First-principles data

| compound | symmetry | case | functional | result |
|---|---|---|---|---|
| CaNiCuAs₂ | I4̄m2, No. 119 | - | r2SCAN | energy above hull 52 meV/atom; cohesive energy 3.91 eV/atom; states at Fermi level 0.29 per eV per atom; unenhanced Sommerfeld coefficient 3.45 mJ/(mol K²); density 6.14 g/cm³ |
| SnGe2O6 | C2/c | - | r²SCAN, harmonic, at constant volume | harmonic heat capacity at 298 K by r2SCAN 160.2 J/(mol K) |
| Mg₂Ir₃PtGe₄ | P4̄m2, No. 115 | - | r2SCAN | energy above hull 121 meV/atom; cohesive energy 4.99 eV/atom; states at Fermi level 0.38 per eV per atom; unenhanced Sommerfeld coefficient 9.1 mJ/(mol K²); density 10.82 g/cm³; formation energy with spin-orbit coupling -0.373 eV/atom |
| SrMoF₆ | P1̄, No. 2 | - | r²SCAN+U | vibrational entropy (50 K) 23.2 J/(mol K); vibrational entropy (100 K) 69.6 J/(mol K); vibrational entropy (200 K) 152.8 J/(mol K); vibrational entropy (298 K) 216.0 J/(mol K); vibrational entropy (600 K) 342.4 J/(mol K); vibrational entropy (1000 K) 441.6 J/(mol K) |
| V₃GeS₈ | Immm, No. 71 | - | PBEsol+DMFT | electronic heat capacity coefficient γ 73.99 mJ/(mol K²) |
| Ti₂WZn | P4/mmm, No. 123 | - | r2SCAN | energy above hull 78 meV/atom; cohesive energy 4.78 eV/atom; states at Fermi level 0.97 per eV per atom; unenhanced Sommerfeld coefficient 9.16 mJ/(mol K²); density 9.25 g/cm³; formation energy with spin-orbit coupling -0.074 eV/atom |
| CaFeO₂ | P4̄2₁m, No. 113 | - | r²SCAN+U | vibrational entropy (50 K) 4.0 J/(mol K); vibrational entropy (100 K) 18.8 J/(mol K); vibrational entropy (200 K) 55.2 J/(mol K); vibrational entropy (298 K) 85.6 J/(mol K); vibrational entropy (600 K) 148.8 J/(mol K); vibrational entropy (1000 K) 198.0 J/(mol K) |
| BaSn₂Bi | Cmcm, No. 63 | - | r²SCAN+rVV10 | energy above hull 113 meV/atom; cohesive energy 3.39 eV/atom; states at Fermi level 0.57 per eV per atom; unenhanced Sommerfeld coefficient 5.40 mJ/(mol K²); density 7.41 g/cm³; formation energy with spin-orbit coupling -0.474 eV/atom |
| La₆Bi₂As₃Te | C2/m, No. 12 | - | r²SCAN+rVV10 | energy above hull 12 meV/atom; cohesive energy 5.19 eV/atom; states at Fermi level 0.23 per eV per atom; unenhanced Sommerfeld coefficient 6.6 mJ/(mol K²); density 6.88 g/cm³; formation energy with spin-orbit coupling -1.677 eV/atom |
| LaGeNO₂ | Imma, No. 74 | - | PBEsol | lowest optical phonon at the zone centre (negative if imaginary) 78.59 cm⁻¹; mean linear thermal expansion coefficient at 300 K 10.41 10⁻⁶/K; mean Grüneisen parameter at 300 K 2.014; heat capacity at constant pressure at 300 K 102.25 J/(mol K); entropy at 298.15 K 106.15 J/(mol K) |
| SnTaO₃ | C2, No. 5 | - | r2SCAN | energy above hull 108 meV/atom; cohesive energy 6.31 eV/atom; states at Fermi level 0.009 per eV per atom; unenhanced Sommerfeld coefficient 0.10 mJ/(mol K²); density 6.91 g/cm³; formation energy with spin-orbit coupling -2.356 eV/atom |
| Pd₃Se₂ | Cmcm, No. 63 | using the Ni₃Se₂ cell parameters | PBEsol+DMFT | electronic heat capacity coefficient γ 5.720 mJ/(mol K²) |